* LiSrCu intermetallic in C2/m, No. 12: r2SCAN meta-GGA magnetic moment 0.00 μB/formula unit